Computed values

Compound	Symmetry	Theory	Result
CsZnMoF$_{6}$	Imma	r2SCAN+U	Mo local moment 1.73 μ_B
Sr$_{4}$Ca	R$\bar{3}$m	r²SCAN	Ca local moment 0.05 μ_B
Tl$_{3}$CeAc$_{2}$Se$_{6}$	C2/m	r2SCAN+rVV10	Ce local moment 1.02 μ_B
La2CrNi3As4	P-4m2	r²SCAN	La local moment 0.06 μ_B; Cr local moment 3.34 μ_B
Zn$_{2}$WMoO$_{6}$	P2$_{1}$/c	r2SCAN+U	W local moment 0.50 μ_B; Mo local moment 1.74 μ_B